Calculations on Y3Pt [Cmcm] with r2SCAN yield a states at the Fermi level of 1.02 per eV per atom.
With r2SCAN+U, we obtain for Ca2MnO3(PO4) [Cm] an elastic constant (C46) of 27.4 GPa.
Calculations on CaSc3Rh4 [No. 166] with r2SCAN yield a nearest neighbours (Sc–Rh) of 2.71 Å and a nearest neighbours (Ca–Rh) of 2.85 Å.
With r2SCAN, we obtain for a (12-30)-oriented surface of Gd3MnAlS7 [No. 173] (top layer 2 S, then S) a surface energy of 0.76 J/m².
Calculations on electrons in Hg2P2O7·2H2O [P-1] with r2SCAN+SOC yield a Seebeck coefficient at 600 K (doping 1e+18 per cm³) of -499 μV/K, a Seebeck coefficient at 600 K (doping 1e+19 per cm³) of -303 μV/K and a Seebeck coefficient at 600 K (doping 1e+20 per cm³) of -128 μV/K.
Calculations on Ni6PtCu5 [No. 71] with r2SCAN yield a resistivity times mean free path along worst axis of 11.8 ×10⁻¹⁶ Ω m² and a spin polarisation of current of 52 %.
With r2SCAN, we obtain for Cu2InGaTe4 [I-4] (element: In) a mean screening shift of In 3d5/2 of 0.47 eV.
With r2SCAN, we obtain for Na2Sc3Cl8 [No. 8] a distance to the next valence band of its spin of 0.14 eV.